{"formula": "Sr2NH", "sg": "No. 164", "xc": "rVV10", "cell volume per atom [Å3/atom]": 19.9}
{"formula": "U2Ir2Sn", "sg": "P4/mbm", "xc": "r²SCAN", "cell volume per atom [Å3/atom]": 21.2}